compound; space group; functional; result
Fr4NaAg3S4; C2/m; r²SCAN; "cell volume V 856.6 Å³; number of atoms in the cell 24; volume per atom 35.69 Å³"
In2GeSe; I-42d; HSE06; "conventional cell volume 475.2 Å³; number of atoms in the cell 16"